First-principles data

| compound | space group | theory | G-modulus [GPa] | Young's modulus (Y) [GPa] |
|---|---|---|---|---|
| Ir₂P | Fm-3m, cubic | DFT-PBE | 91 | 247 |